Q: What does r2SCAN meta-GGA give for Hf1 Pd1 Rh1 Sn1 (space group F-43m)?
A: The absorption cross section per unit volume of a small sphere in water from 400 to 700 nm is 13 μm²/μm³ and the absorption cross section per unit volume of a small sphere in water from 700 to 1350 nm is 7.3 μm²/μm³.

Q: What does r2SCAN meta-GGA give for Ag4 Ga1 In2 (space group P3m1)?
A: The absorption cross section per unit volume of a small sphere in water from 400 to 700 nm is 10 μm²/μm³ and the absorption cross section per unit volume of a small sphere in water from 700 to 1350 nm is 2.1 μm²/μm³.

Task: estimate the r2SCAN meta-GGA result for Ir1 Rh1 Se6 (space group P-1).
Answer: absorption cross section per unit volume of a small sphere in water from 400 to 700 nm 9.8 μm²/μm³ and absorption cross section per unit volume of a small sphere in water from 700 to 1350 nm 2.3 μm²/μm³

Q: What does r2SCAN meta-GGA give for Au1 Pd3 Sn2 (space group Pmc21)?
A: The absorption cross section per unit volume of a small sphere in water from 400 to 700 nm is 23 μm²/μm³ and the absorption cross section per unit volume of a small sphere in water from 700 to 1350 nm is 5.1 μm²/μm³.

Task: estimate the r2SCAN+U result for Ca1 Eu1 Fe1 Nb1 O6 (space group F-43m).
Answer: absorption cross section per unit volume of a small sphere in water from 400 to 700 nm 1.8 μm²/μm³ and absorption cross section per unit volume of a small sphere in water from 700 to 1350 nm 3.2 μm²/μm³

Task: estimate the r2SCAN meta-GGA result for Cu1 Ga6 Ni5 (space group Cmmm).
Answer: absorption cross section per unit volume of a small sphere in water from 400 to 700 nm 20 μm²/μm³ and absorption cross section per unit volume of a small sphere in water from 700 to 1350 nm 9.5 μm²/μm³

Q: What does r2SCAN meta-GGA give for Au3 Ge2 Sb2 (space group P-1)?
A: The absorption cross section per unit volume of a small sphere in water from 400 to 700 nm is 6.9 μm²/μm³ and the absorption cross section per unit volume of a small sphere in water from 700 to 1350 nm is 1.4 μm²/μm³.

Task: estimate the r2SCAN meta-GGA result for Y2Pd4GaSn3 (space group P-4m2).
Answer: absorption cross section per unit volume of a small sphere in water from 400 to 700 nm 26 μm²/μm³ and absorption cross section per unit volume of a small sphere in water from 700 to 1350 nm 6.4 μm²/μm³

Q: What does r2SCAN meta-GGA give for Nb4WSi3 (space group I4/mcm)?
A: The absorption cross section per unit volume of a small sphere in water from 400 to 700 nm is 12 μm²/μm³ and the absorption cross section per unit volume of a small sphere in water from 700 to 1350 nm is 3.9 μm²/μm³.

Task: estimate the r2SCAN meta-GGA result for Bi1 Ti5 (space group P-62m).
Answer: absorption cross section per unit volume of a small sphere in water from 400 to 700 nm 13 μm²/μm³ and absorption cross section per unit volume of a small sphere in water from 700 to 1350 nm 4.0 μm²/μm³

Q: What does r2SCAN meta-GGA give for Ge2 Ir1 Mg4 Rh1 (space group P-6m2)?
A: The absorption cross section per unit volume of a small sphere in water from 400 to 700 nm is 20 μm²/μm³ and the absorption cross section per unit volume of a small sphere in water from 700 to 1350 nm is 4.5 μm²/μm³.

Task: estimate the r2SCAN meta-GGA result for In1 Mg6 Zn5 (space group P2/m).
Answer: absorption cross section per unit volume of a small sphere in water from 400 to 700 nm 8.0 μm²/μm³ and absorption cross section per unit volume of a small sphere in water from 700 to 1350 nm 0.92 μm²/μm³

Task: estimate the r2SCAN meta-GGA result for Be1 Nb1 Si1 (space group Pnma).
Answer: absorption cross section per unit volume of a small sphere in water from 400 to 700 nm 13 μm²/μm³ and absorption cross section per unit volume of a small sphere in water from 700 to 1350 nm 4.5 μm²/μm³

Task: estimate the r2SCAN meta-GGA result for As3 Bi1 Pd4 Sr2 (space group P-4m2).
Answer: absorption cross section per unit volume of a small sphere in water from 400 to 700 nm 30 μm²/μm³ and absorption cross section per unit volume of a small sphere in water from 700 to 1350 nm 6.0 μm²/μm³

Task: estimate the r2SCAN meta-GGA result for La3 Mg4 Pt4 (space group Immm).
Answer: absorption cross section per unit volume of a small sphere in water from 400 to 700 nm 21 μm²/μm³ and absorption cross section per unit volume of a small sphere in water from 700 to 1350 nm 5.2 μm²/μm³

Q: What does r2SCAN+U give for Ca1 Mn4 O8 (space group R-3m)?
A: The absorption cross section per unit volume of a small sphere in water from 400 to 700 nm is 2.4 μm²/μm³ and the absorption cross section per unit volume of a small sphere in water from 700 to 1350 nm is 2.2 μm²/μm³.

Task: estimate the r2SCAN meta-GGA result for Cu5 Ga3 La2 (space group Ibam).
Answer: absorption cross section per unit volume of a small sphere in water from 400 to 700 nm 25 μm²/μm³ and absorption cross section per unit volume of a small sphere in water from 700 to 1350 nm 4.6 μm²/μm³

Task: estimate the r2SCAN meta-GGA result for Au4 Ba5 Zn1 (space group P4/mmm).
Answer: absorption cross section per unit volume of a small sphere in water from 400 to 700 nm 38 μm²/μm³ and absorption cross section per unit volume of a small sphere in water from 700 to 1350 nm 12 μm²/μm³

Task: estimate the r2SCAN meta-GGA result for La3 Ni8 Zn1 (space group R3m).
Answer: absorption cross section per unit volume of a small sphere in water from 400 to 700 nm 13 μm²/μm³ and absorption cross section per unit volume of a small sphere in water from 700 to 1350 nm 4.2 μm²/μm³

Q: What does r2SCAN meta-GGA give for La2 Pb1 Pd2 (space group P4/mbm)?
A: The absorption cross section per unit volume of a small sphere in water from 400 to 700 nm is 16 μm²/μm³ and the absorption cross section per unit volume of a small sphere in water from 700 to 1350 nm is 6.7 μm²/μm³.

Task: estimate the r2SCAN meta-GGA result for La2 Ni1 Ru1 (space group P21/m).
Answer: absorption cross section per unit volume of a small sphere in water from 400 to 700 nm 12 μm²/μm³ and absorption cross section per unit volume of a small sphere in water from 700 to 1350 nm 3.2 μm²/μm³

Q: What does r2SCAN meta-GGA give for Ca2 Cu1 Pd2 (space group C2/c)?
A: The absorption cross section per unit volume of a small sphere in water from 400 to 700 nm is 25 μm²/μm³ and the absorption cross section per unit volume of a small sphere in water from 700 to 1350 nm is 7.6 μm²/μm³.

Task: estimate the r2SCAN meta-GGA result for In1 Ir1 Mg1 Ti1 (space group P4mm).
Answer: absorption cross section per unit volume of a small sphere in water from 400 to 700 nm 9.8 μm²/μm³ and absorption cross section per unit volume of a small sphere in water from 700 to 1350 nm 3.0 μm²/μm³

Q: What does r2SCAN meta-GGA give for S4 Sc6 Si1 (space group Cmcm)?
A: The absorption cross section per unit volume of a small sphere in water from 400 to 700 nm is 31 μm²/μm³ and the absorption cross section per unit volume of a small sphere in water from 700 to 1350 nm is 7.7 μm²/μm³.